Simulation summary

According to BEEF-vdW, CaLaPd₂As₂ (space group P3̄m1) ((0001) plane strained biaxially by -1.5%) has a density of states within about 0.2 eV of the Fermi level of 0.242 states/eV per atom.
According to r2SCAN meta-GGA, Hf5Ga (space group Cmmm) has a density of states within about 0.2 eV of the Fermi level of 0.969 states/eV per atom.